r²SCAN+rVV10 predicts that a Ba3V2O8 (0001) [R-3m]/BiNbO4 (010) [Pnna] stack has an interfacial work of separation of 0.81 J/m^2, a shortest nearest-neighbor distance across the interface of 2.20 angstrom and an interface dipole of -0.56 eV.

r²SCAN+rVV10 gives a ScS (100) [Fm-3m]/Mg2NF (001) [I41/amd] stack (remark: this method failed a lab check: work of separation) an interfacial work of separation of 0.61 J/m^2.

r²SCAN+rVV10 gives a TaC (100) [Fm-3m]/RbLaSe2 (0001) [R-3m] stack (remark: this method failed a lab check: work of separation) an interfacial work of separation of 0.23 J/m^2.

r²SCAN+rVV10 gives a HoAs (100) [Fm-3m]/ZnSe2 (100) [Pa-3] stack, coincidence cell 2 (remark: this method failed a lab check: work of separation) an interfacial work of separation of 0.618 J/m^2.

r²SCAN+rVV10 predicts that an Ag3Sn (100) [Pmmn]/LaCu2 (10-11) [P6/mmm] stack has an interfacial work of separation of 1.93 J/m^2, a shortest nearest-neighbor distance across the interface of 2.56 angstrom and a Φ(Ag3Sn) − Φ(LaCu2) of 1.39 eV.

r²SCAN+rVV10 predicts that an Al4CO4 (110) [Cmc21]/ZnS (110) [F-43m] stack has an interfacial work of separation of 0.61 J/m^2, a shortest nearest-neighbor distance across the interface of 1.97 angstrom and an interface dipole of 0.41 eV.

r²SCAN+rVV10 gives a Pt2Si (101) [I4/mmm]/TiGa3 (101) [I4/mmm] stack an interfacial work of separation of 2.96 J/m^2, a shortest nearest-neighbor distance across the interface of 2.43 angstrom and a Φ(Pt2Si) − Φ(TiGa3) of 0.63 eV.

r²SCAN+rVV10 gives a CdCN2 (01-12) [R-3m]/Bi2Se3 (0001) [R-3m] stack an interfacial work of separation of 0.39 J/m^2, a shortest nearest-neighbor distance across the interface of 2.97 angstrom and an interface dipole of 0.28 eV.

r²SCAN+rVV10 gives a Sc2Te3 (001) [Fddd]/Ba3Nb2O8 (01-12) [R-3m] stack an interfacial work of separation of 0.93 J/m^2, a shortest nearest-neighbor distance across the interface of 1.96 angstrom and an interface dipole of 1.79 eV.

r²SCAN+rVV10 gives a ZrSiO4 (100) [I41/amd]/CdS (10-10) [P63mc] stack an interfacial work of separation of 0.42 J/m^2, a shortest nearest-neighbor distance across the interface of 2.29 angstrom and an interface dipole of -1.05 eV.

r²SCAN+rVV10 predicts that a Bi2Te3 (0001) [R-3m]/SnSb2Te4 (0001) [R-3m] stack has an interfacial work of separation of 0.32 J/m^2 and a shortest nearest-neighbor distance across the interface of 3.89 angstrom.

r²SCAN+rVV10 gives a LuS (100) [Fm-3m]/SrO (100) [Fm-3m] stack (remark: this method failed a lab check: work of separation) an interfacial work of separation of 1.30 J/m^2.

r²SCAN+rVV10 predicts that 2L-Hg3AsSe4I has a work of adhesion of 0.307 J/m^2, an interlayer sliding stiffness of 24.8 GPa/nm and a vdW gap between facing atomic planes of 1.631 angstrom.

r²SCAN+rVV10 gives a NbN (10-11) [P-6m2]/Ag2BaS2 (0001) [P-3m1] stack (remark: this method failed a lab check: work of separation) an interfacial work of separation of 2.16 J/m^2.

r²SCAN+rVV10 predicts that Ba (110) bonded to wurtzite-type AlN (11−20) (remark: this method failed its lab check) has an interfacial work of separation of 1.20 J/m^2, a work of adhesion W_ad (at most 2γ_metal) of 0.80 J/m^2 and an equilibrium wetting angle θ_eq of 0 deg.

r²SCAN+rVV10 gives a ScB2 (10-11) [P6/mmm]/RbDyO2 (0001) [R-3m] stack (remark: this method failed a lab check: work of separation) an interfacial work of separation of 0.32 J/m^2.

r²SCAN+rVV10 predicts that a Ta5N6 (0001) [P63/mcm]/GaSb (111)A [F-43m] stack (remark: this method failed a lab check: work of separation) has an interfacial work of separation of 1.80 J/m^2.

r²SCAN+rVV10 predicts that an In (110) [I4/mmm]/NdCd (100) [Pm-3m] stack has an interfacial work of separation of 2.28 J/m^2, a shortest nearest-neighbor distance across the interface of 3.18 angstrom and a Φ(In) − Φ(NdCd) of 1.15 eV.

r²SCAN+rVV10 predicts that a ZrS (001) [P4/nmm]/ZrSiS (001) [P4/nmm] stack has an interfacial work of separation of 1.30 J/m^2, a shortest nearest-neighbor distance across the interface of 2.79 angstrom and a Φ(ZrS) − Φ(ZrSiS) of -1.31 eV.

r²SCAN+rVV10 gives a CoF2 (100) [P42/mnm]/AlTaO4 (010) [Pbcn] stack an interfacial work of separation of 1.68 J/m^2, a shortest nearest-neighbor distance across the interface of 1.78 angstrom and an interface dipole of 0.47 eV.

r²SCAN+rVV10 predicts that a LiPd (10-10) [P-6m2]/BaAg2 (011) [Imma] stack has an interfacial work of separation of 1.95 J/m^2, a shortest nearest-neighbor distance across the interface of 2.60 angstrom and a Φ(LiPd) − Φ(BaAg2) of 2.21 eV.

r²SCAN+rVV10 gives a CoSi2 (111) [Fm-3m]/DyH2 (111) [Fm-3m] stack an interfacial work of separation of 2.88 J/m^2, a shortest nearest-neighbor distance across the interface of 2.91 angstrom and a Φ(CoSi2) − Φ(DyH2) of 2.22 eV.

r²SCAN+rVV10 gives R-3m RbTbS2(10-11) on Pmn21 Cu2MgSiS4(110) an interfacial work of separation of 0.58 J/m^2, a shortest nearest-neighbor distance across the interface of 2.27 angstrom and an interface dipole of -1.55 eV.

r²SCAN+rVV10 predicts that P63/mmc BN(0001) on P-1 HfZrO4(101) [baddeleyite (-101)] has an interfacial work of separation of 0.530 J/m^2, a shortest nearest-neighbor distance across the interface of 1.52 angstrom and an interface dipole of 0.644 eV.